Calculated properties

With PET-OMAD-S (machine-learned potential), we obtain for MgCaO2 (Pmmn) a lowest Γ-point phonon frequency excluding acoustic modes (imaginary reported as negative) of 136.2 cm-1, an average linear thermal expansion coefficient at 300 K of 13.64 ppm/°C, an overall Grueneisen parameter (T = 300 K) of 1.783, an isobaric heat capacity at 300 K of 82.60 J/(mol K) and an absolute entropy at 298.15 K of 72.64 J/(mol K).

With PET-OMAD-S (machine-learned potential), we obtain for GeSi5 (P3m1) a lowest Γ-point phonon frequency excluding acoustic modes (imaginary reported as negative) of 76.97 cm-1, an average linear thermal expansion coefficient at 300 K of 2.171 ppm/°C, an in-plane (⊥ c) coefficient of linear thermal expansion at 300 K of 2.200 ppm/°C, a linear thermal expansion coefficient parallel to the c axis at 300 K of 2.112 ppm/°C, an overall Grueneisen parameter (T = 300 K) of 0.327 and an isobaric heat capacity at 300 K of 123.78 J/(mol K).

With r2SCAN, we obtain for TiRu2Ge (Fm-3m) a lowest Γ-point phonon frequency excluding acoustic modes (imaginary reported as negative) of 204.3 cm-1, an average linear thermal expansion coefficient at 300 K of 7.021 ppm/°C, an overall Grueneisen parameter (T = 300 K) of 1.914, an isobaric heat capacity at 300 K of 92.48 J/(mol K) and an absolute entropy at 298.15 K of 107.12 J/(mol K).

Calculations on BaSrMg4 (F-43m) with PET-OMAD-S (machine-learned potential) yield a lowest Γ-point phonon frequency excluding acoustic modes (imaginary reported as negative) of 80.36 cm-1, an average linear thermal expansion coefficient at 300 K of 29.21 ppm/°C, an overall Grueneisen parameter (T = 300 K) of 1.505, an isobaric heat capacity at 300 K of 150.96 J/(mol K) and an absolute entropy at 298.15 K of 251.76 J/(mol K).

With PET-OMAD-S (machine-learned potential), we obtain for Cu2AlBSe4 (I-4) a lowest Γ-point phonon frequency excluding acoustic modes (imaginary reported as negative) of 64.39 cm-1, an average linear thermal expansion coefficient at 300 K of 7.144 ppm/°C, an overall Grueneisen parameter (T = 300 K) of 0.899, an isobaric heat capacity at 300 K of 178.16 J/(mol K) and an absolute entropy at 298.15 K of 244.08 J/(mol K).

Calculations on InGa3P2Sb2 (P-4m2) with r2SCAN yield a lowest Γ-point phonon frequency excluding acoustic modes (imaginary reported as negative) of 42.40 cm-1, an average linear thermal expansion coefficient at 300 K of 6.114 ppm/°C, an overall Grueneisen parameter (T = 300 K) of 0.775, an isobaric heat capacity at 300 K of 185.68 J/(mol K) and an absolute entropy at 298.15 K of 269.36 J/(mol K).

With r2SCAN, we obtain for BAl3P3As (Pmm2) a lowest Γ-point phonon frequency excluding acoustic modes (imaginary reported as negative) of 96.08 cm-1, an average linear thermal expansion coefficient at 300 K of 4.023 ppm/°C, an overall Grueneisen parameter (T = 300 K) of 0.654, an isobaric heat capacity at 300 K of 161.28 J/(mol K) and an absolute entropy at 298.15 K of 160.24 J/(mol K).

With PBEsol, we obtain for BeGePAs (I212121) a lowest Γ-point phonon frequency excluding acoustic modes (imaginary reported as negative) of 111.6 cm-1, an average linear thermal expansion coefficient at 300 K of 4.949 ppm/°C, an overall Grueneisen parameter (T = 300 K) of 0.661, an isobaric heat capacity at 300 K of 82.36 J/(mol K) and an absolute entropy at 298.15 K of 93.40 J/(mol K).

Calculations on Pb2CdSTe2 (P-3m1) with PBEsol yield a lowest Γ-point phonon frequency excluding acoustic modes (imaginary reported as negative) of 48.50 cm-1, an average linear thermal expansion coefficient at 300 K of 19.72 ppm/°C, an overall Grueneisen parameter (T = 300 K) of 2.224, an isobaric heat capacity at 300 K of 152.88 J/(mol K) and an absolute entropy at 298.15 K of 300.90 J/(mol K).

Calculations on GaAl2N3 (Cmc21) with PBEsol yield a lowest Γ-point phonon frequency excluding acoustic modes (imaginary reported as negative) of 174.7 cm-1, an average linear thermal expansion coefficient at 300 K of 3.342 ppm/°C, an overall Grueneisen parameter (T = 300 K) of 0.799, an isobaric heat capacity at 300 K of 96.84 J/(mol K) and an absolute entropy at 298.15 K of 72.90 J/(mol K).

Calculations on HgBiP (P3m1) with PBEsol yield a lowest Γ-point phonon frequency excluding acoustic modes (imaginary reported as negative) of 64.55 cm-1, an average linear thermal expansion coefficient at 300 K of 21.35 ppm/°C, an overall Grueneisen parameter (T = 300 K) of 1.590, an isobaric heat capacity at 300 K of 75.54 J/(mol K) and an absolute entropy at 298.15 K of 145.77 J/(mol K).

Calculations on SrAgAs (P63/mmc) with PBEsol yield a lowest Γ-point phonon frequency excluding acoustic modes (imaginary reported as negative) of 52.21 cm-1, an average linear thermal expansion coefficient at 300 K of 14.97 ppm/°C, an in-plane (⊥ c) coefficient of linear thermal expansion at 300 K of 13.58 ppm/°C, a linear thermal expansion coefficient parallel to the c axis at 300 K of 17.75 ppm/°C, an overall Grueneisen parameter (T = 300 K) of 1.405 and an isobaric heat capacity at 300 K of 74.07 J/(mol K).